Simulation summary

| crystal | space group | method | result |
|---|---|---|---|
| Hf2ZrPd4Si4 | Immm | r2SCAN | DOS at E_F with SOC 0.15 per eV per atom |
| AuPd4Sr2Ge3 | P-4m2 | r2SCAN | DOS at E_F with SOC 0.45 per eV per atom |
| Au10Pt2La | Fmmm | r2SCAN | DOS at E_F with SOC 0.36 per eV per atom |
| Rb3Y2ThS6 | C2/m | r²SCAN+rVV10 | DOS at E_F with SOC 0.35 per eV per atom |
| Co3MnHf2 | P6_3/mmc | r2SCAN | DOS at E_F with SOC 0.80 per eV per atom; SOC-corrected cohesive energy 5.13 eV per atom |
| SnRu2LaP | P4/nmm | r2SCAN | DOS at E_F with SOC 0.70 per eV per atom |
| ZnPt2Fe | Pmmm | r2SCAN | DOS at E_F with SOC 0.40 per eV per atom; SOC-corrected cohesive energy 4.54 eV per atom |
| Bi2Sn3PdCa3 | P-62m | r²SCAN+rVV10 | DOS at E_F with SOC 0.43 per eV per atom |